{"compound": "Fe5ZnAl6", "space_group": "Cmmm", "method": "r²SCAN", "magnetization [T]": 0.24, "spin polarisation at the Fermi level [%]": -33}
{"compound": "MnNi4Al", "space_group": "C2/m", "method": "r²SCAN", "average Mn Bader charge [e]": 0.50, "average Ni Bader charge [e]": -0.60, "average Al Bader charge [e]": 1.91}
{"compound": "Nb3WMo", "space_group": "C2/m", "method": "r²SCAN", "bandwidth of hyperbolic dispersion [eV]": 0.00, "mean imaginary part of the interband dielectric function from 800 to 2500 nm": 43}
{"compound": "MgHg2CdTe4", "space_group": "I-42m", "system": "absolute temperature 300 K", "method": "r²SCAN+rVV10", "median phonon MFP for thermal transport [nm]": 11, "median group velocity vg of the heat carriers [km/s]": 1.3, "thermal-conductivity-weighted median phonon lifetime [ps]": 10}
{"compound": "Ag8MgAl7O16", "space_group": "R-3m", "system": "(01-12)-oriented surface, slab: large", "method": "BEEF-vdW, on RPBE's structures", "ΔE_ads of O* (DFT, BEEF-vdW) [eV]": 2.97, "BEEF-vdW adsorption energy of OOH [eV]": 3.93, "oxygen adsorption energy minus OOH adsorption energy calculated with the BEEF-vdW functional [eV]": -0.96}
{"compound": "VSnPtTe6", "space_group": "Cm", "method": "MACE-MPA-0 (machine-learned potential)", "bulk modulus B [GPa]": 37}
{"compound": "ScCuTe2", "space_group": "R3m", "method": "r²SCAN0", "remark": "doubtful: the step to a band edge, which was taken from another method's bands, may not hold here", "calculated bandgap [eV]": 1.48}
{"compound": "CaInSnBi", "space_group": "Pmmm", "method": "r²SCAN+rVV10", "E_form [eV atom⁻¹]": -0.43}
{"compound": "YAg2O4", "space_group": "C2/c", "method": "r²SCAN", "Vzz(Y) [×10²¹ V/m²]": 1.10, "Y quadrupolar asymmetry parameter ηQ": 0.80}
{"compound": "Ba2Bi2O5", "space_group": "P21/c", "system": "under an applied pressure of 1.5 GPa", "method": "r²SCAN", "CBM effective mass [m_e]": 0.56}
{"compound": "Ba4ZrTi3O12", "space_group": "I4mm", "system": "free holes", "method": "HSE06 with spin–orbit coupling", "S (900 K, doping 1e+18 cm⁻³) [μV K⁻¹]": 782, "S (900 K, doping 1e+19 cm⁻³) [μV K⁻¹]": 584, "S (900 K, doping 1e+20 cm⁻³) [μV K⁻¹]": 386, "S (900 K, doping 1e+21 cm⁻³) [μV K⁻¹]": 199}
{"compound": "TeSe2", "space_group": "C2", "method": "r²SCAN+rVV10", "barrier height for polarisation switching, upper bound [meV per atom]": 23.9, "potential-well depth of the polar phase (upper limit) [meV per atom]": 23.9, "upper bound on the ideal switching field [MV/cm]": 3.3, "nonpolar reference energy per atom above the polar state [meV per atom]": 23.9}
{"compound": "Rb2MoO4", "space_group": "C2/m", "method": "r²SCAN", "B/G": 2.81, "longitudinal elastic wave velocity (vl) [km/s]": 3.31, "transverse sound velocity [km/s]": 1.63, "average speed of sound [km/s]": 1.83, "Debye temperature TD [K]": 199, "lower limit of lattice thermal conductivity [W/m·K]": 0.49}
{"compound": "LiNpCu2P2", "space_group": "P-3m1", "method": "r²SCAN", "plasma frequency [eV]": 2.26, "rms band velocity at the Fermi level [×10⁵ m/s]": 5.55, "ρ0 × λ [×10⁻¹⁶ Ω m²]": 55.0, "lowest plasma frequency ωp [eV]": 1.83, "ħω_p (max) [eV]": 2.45, "resistivity–mean free path product along the best axis [×10⁻¹⁶ Ω m²]": 47.9}
{"compound": "Sc3In3AlN7", "space_group": "R3m", "method": "r²SCAN", "softest optical mode frequency at q = 0 (negative if unstable) [cm⁻¹]": 68.54, "direction-averaged optical dielectric constant": 8.220, "isotropically averaged refractive index n(λ → ∞)": 2.867}
{"compound": "a-Ge0.38Te0.26S0.36", "method": "r²SCAN", "remark": "a learned potential made the glass", "low-frequency dielectric constant": 15.076}
{"compound": "Lu3NbO7", "space_group": "Pnma", "method": "SOGGA11", "mh* (harmonic average over directions) [m_e]": 1.506}
{"compound": "CuOsCl6", "space_group": "C2/m", "method": "r²SCAN+rVV10", "mean atomic volume [Å3/atom]": 22.8}
{"compound": "Ce3NiPt2In3", "space_group": "P-62m", "method": "r²SCAN", "Vzz(Ni) [×10²¹ V/m²]": 3.33, "Ni quadrupolar asymmetry parameter ηQ": 0.00, "unsigned quadrupole coupling constant (QCC) of Ni [MHz]": 13.1, "maximum nickel nuclear quadrupole resonance (NQR) frequency [MHz]": 6.53}
{"compound": "La3BiS2", "space_group": "P-3m1", "system": "(11-20)-oriented surface, 4.3 Å thick", "method": "HSE06", "electron work function [eV]": 2.60}
{"compound": "RhPtZnAl", "space_group": "F-43m", "method": "r²SCAN", "density of states at the Fermi level with spin-orbit coupling [per eV per atom]": 0.49, "cohesive energy Ec including the spin-orbit interaction [eV atom⁻¹]": 4.71}
{"compound": "Mn5Nb(PO4)6", "space_group": "P1", "method": "r²SCAN+U", "occupation n_2p per O atom": 5.1, "occupied O 2p band center relative to the valence band maximum [eV]": -3.88}
{"compound": "α-trimagnesium diantimonide", "system": "Mg monovacancy (V_Mg), Wyckoff position 1a at (0, 0, 0), chemical potentials most favourable to the defect", "method": "r²SCAN+rVV10 with HSE06 band edges", "formation energy (EF = Eg/2) [eV]": 0.44}
{"compound": "Sc4IrGa3", "space_group": "Pmm2", "method": "r²SCAN", "average Sc Bader charge [e]": 1.50, "average Ir Bader charge [e]": -2.18, "average Ga Bader charge [e]": -1.27}
{"compound": "wurtzite ZnTe", "space_group": "P63mc", "system": "Zn on Te's site, in the growth that favours it most", "method": "r²SCAN+rVV10 with HSE06 band edges", "formation energy (charge -4, Fermi level at VBM) [eV]": 10.94}
{"compound": "CuHf", "space_group": "Pm-3m", "method": "LDA", "C44 [GPa]": 51.90, "maximum spin magnetic moment on a single atom [μB]": 0.000, "ν_VRH": 0.401, "longitudinal wave speed cL in a polycrystal [km/s]": 3.942, "isotropic aggregate VS [km/s]": 1.601, "Debye temperature derived from elastic moduli [K]": 215.1}
{"compound": "Li6I5Br", "space_group": "C2/m", "method": "HSE06", "calculated bandgap [eV]": 5.14}
{"compound": "AuAsF6", "space_group": "C2/c", "method": "r²SCAN", "average Au Bader charge [e]": 0.75, "average As Bader charge [e]": 3.24, "average F Bader charge [e]": -0.67}
{"compound": "SrSnO3 (strontium tin oxide)", "space_group": "Imma", "method": "PBEsol", "remark": "without LO-TO splitting", "highest optical phonon frequency at Γ [cm⁻¹]": 729}
{"compound": "MgP2", "space_group": "P43212", "system": "absolute temperature 600 K", "method": "r²SCAN", "cubic anharmonic force as a percentage of the harmonic force at classical thermal displacements": 26, "100 × τ_4ph⁻¹/τ_total⁻¹ for heat-carrying modes": 14, "coherences' conductivity κC as a percentage of total lattice thermal conductivity": 5}
{"compound": "LiVTe3O12", "space_group": "P2", "method": "r²SCAN", "NN V–O separation [Å]": 1.86, "NN Te–O separation [Å]": 1.90, "NN Li–O separation [Å]": 1.99}
{"compound": "FeRhAs6", "space_group": "C2/m", "method": "r²SCAN", "single-crystal elastic constant C46 [GPa]": 0.0}